First-principles data

* InCl in Cmcm: r²SCAN+rVV10 cell volume V (8 atoms) 225.0 Å³